Compound; Space group; Case; Functional; Remark; E_form (E_F at midgap) [eV]
GeSb2Te4; R3m, no. 160; Ge-on-Sb antisite, 3a (0, 0, 0.57), allowed μ_i giving the lowest defect ΔH_f; r²SCAN+rVV10 with HSE06 band edges; Its formation energy is below zero at every Fermi level, so either the crystal takes up this defect in bulk, or a competing phase that would limit it isn't listed; -0.36